{"formula": "MoTaC₂", "sg": "P6₃/mmc", "xc": "r²SCAN", "theoretical band gap [eV]": 0.00}
{"formula": "Na₂AgBiS₄", "sg": "I4̄", "xc": "HSE06", "theoretical band gap [eV]": 1.58}
{"formula": "Zr6FeCu5", "sg": "Immm", "xc": "HSE06", "theoretical band gap [eV]": 0.00}
{"formula": "HfZrCu₂Ga₂", "sg": "P3̄m1", "case": "1/1 SL", "xc": "HSE06", "theoretical band gap [eV]": 0.00}